- pyrochlore Ir2Ca2O7: DFT-r2SCAN cell volume per atom 12.0 A^3/atom
- trigonal rubidium lead lanthanum chloride RbPbLaCl6 in No. 163: r²SCAN+rVV10 cell volume per atom 35.2 A^3/atom
- tetragonal sodium plutonium bromide NaPu4Br10 in No. 87: r²SCAN+U cell volume per atom 32.0 A^3/atom
- monoclinic cobalt rhodium zirconium telluride CoRhZrTe6 in No. 11: r²SCAN+rVV10 cell volume per atom 25.4 A^3/atom
- Ir4In3Sn3 in P2/m: DFT (LDA) cell volume per atom 19.1 A^3/atom
- monoclinic silver rhodium fluoride Ag5Rh2F12 in No. 12: DFT-r2SCAN cell volume per atom 14.6 A^3/atom
- orthorhombic intermetallic LaAu5Ga3 in No. 63: DFT-r2SCAN cell volume per atom 20.2 A^3/atom
- rhombohedral tantalum selenide Ta5Se8 in No. 160: r²SCAN+rVV10 cell volume per atom 20.6 A^3/atom
- triclinic intermetallic Pt4Cu7 in No. 2: DFT-r2SCAN cell volume per atom 13.1 A^3/atom
- hexagonal intermetallic Ti2Al in No. 189: MEAM (force field) cell volume per atom 16.8 A^3/atom
- MnRhP in Pnma: DFT-r2SCAN cell volume per atom 13.4 A^3/atom
- rhombohedral scandium osmium germanide Sc2Os3Ge in No. 166: DFT-r2SCAN cell volume per atom 16.5 A^3/atom
- Co2Ir2CuRu2 in Pm: DFT-PBEsol cell volume per atom 12.7 A^3/atom
- rhombohedral Sc2TeS in No. 160, +2% equibiaxial strain in (10-10): DFT-r2SCAN cell volume per atom 21.8 A^3/atom
- cubic argon in No. 225, at 4 gigapascals: rVV10 cell volume per atom 25.6 A^3/atom
- orthorhombic intermetallic TiMo5RuAg in No. 25: DFT-r2SCAN cell volume per atom 15.6 A^3/atom
- SnxTi1−xO2 (x = 0.619) in No. 136, random alloy: DFT-r2SCAN cell volume per atom 11.5 A^3/atom
- tetragonal intermetallic TiV5W2 in No. 139: DFT-r2SCAN cell volume per atom 14.4 A^3/atom
- monoclinic Sc2Au2SeS3 in No. 8: DFT-PBEsol cell volume per atom 23.6 A^3/atom
- orthorhombic KNa5O6 in No. 38: DFT-r2SCAN cell volume per atom 13.1 A^3/atom
- LiHg6Os7O24 in P-1: r²SCAN+rVV10 cell volume per atom 11.9 A^3/atom
- Co2Fe0.25Hf0.75Al in No. 225, random alloy: DFT-r2SCAN cell volume per atom 13.0 A^3/atom
- monoclinic Ga2CuLiSe2S2 in No. 5: r²SCAN-L cell volume per atom 20.7 A^3/atom
- tetragonal rubidium silver mercury selenide RbAgHgSe2 in No. 119: PET-MAD-S 1.6 (machine-learned potential) cell volume per atom 27.8 A^3/atom